Computed values

formula; symmetry; system; theory; remark; result
tetragonal AlCuAg2; P4mm, No. 99; -; r2SCAN meta-GGA; -; incompressibility 117 GPa
tetragonal Rb2Fr2OAt2; I4/mmm, No. 139; -; r2SCAN with spin–orbit coupling; -; bandgap (r2SCAN, SOC included) 1.12 eV
triclinic CuWO4; P-1; -; r2SCAN meta-GGA; -; "stiffness coefficient c44 78.0 GPa; stiffness coefficient c55 56.5 GPa; stiffness coefficient c66 74.6 GPa; stiffness coefficient c14 -6.2 GPa; stiffness coefficient c15 -54.6 GPa; stiffness coefficient c16 -38.0 GPa"
tetragonal Ga2Mn5Si; I4/mmm, No. 139; -; r2SCAN meta-GGA; -; "smallest manganese–manganese separation d_min 2.58 angstrom; shortest Mn–Si bond length 2.58 angstrom; shortest Mn–Ga bond length 2.64 angstrom"
rhombohedral PuAc3K4O8; R-3m, No. 166; -; r2SCAN+U; -; site-resolved magnetic moment (Pu) 4.47 μ_B
monoclinic C9H5AsS2; P2_1/c, No. 14; -; r2SCAN+rVV10 shifted to the HSE06 gap; -; "n at 589 nm along the indicatrix axis 14° from the crystallographic c axis 1.97; refractive index along the b axis at 589 nm 2.63; n(589 nm) at 42° from the a axis 2.68"
orthorhombic TaScN2O; Pmc2_1, No. 26; -; r2SCAN meta-GGA; -; enthalpy of formation -2.06 eV/atom
monoclinic C9H6BrClO; P2_1/c, No. 14; -; r2SCAN+rVV10; -; "electron occupation of the 4p subshell per bromine atom 5.1; centre of gravity of the occupied Br 4p states with respect to the top of the valence band -1.53 eV; electron occupation of the 3p subshell per chlorine atom 5.1; centre of gravity of the occupied Cl 3p states with respect to the top of the valence band -2.38 eV"
C14H10N4O6S; P-1; -; r2SCAN+rVV10; -; "hull distance 536 meV per atom; E_coh 4.90 eV/atom; volumetric mass density 1.69 g/cm³"
orthorhombic Ca2BaF6; Immm, No. 71; on the lattice of BaPb2F6; r2SCAN meta-GGA; without LO-TO splitting; highest Γ-point phonon frequency 300 cm-1
CaReBr5Cl; P1; -; r2SCAN+rVV10; not the ground state; lowest optical phonon frequency at Γ (imaginary shown as negative) 28.51 cm-1
monoclinic Zr3PbO7; P2_1/m, No. 11; -; r2SCAN meta-GGA; -; calculated direct band gap with SOC 3.59 eV
monoclinic Ti3Hf2C4; C2/m, No. 12; -; r2SCAN meta-GGA; -; "photon-energy span of the hyperbolic band 0.00 eV; C* (CIE L*C*h) 2; L* 72; a* (redness/greenness) 2; b* component in CIE L*a*b* color space -1; lowest plasma energy Ep over electric-field directions 2.55 eV"
NaCuCl4; P21/c; -; r2SCAN with spin–orbit coupling; -; "valence-band spin splitting 0.00 meV; VB spin-splitting coefficient α 0.00 eV Å; conduction-band spin splitting Δc 0.00 meV; spin-splitting coefficient α for conduction electrons 0.00 eV Å"
K3AlGa2O6; C2/m; -; HSE06 hybrid DFT; -; electron band mass 0.36 m_0
tetragonal GeC (germanium carbide); P4_2/mnm, No. 136; on the lattice of SiC; r2SCAN meta-GGA; -; lowest optical phonon frequency at Γ (imaginary shown as negative) -51.72 cm-1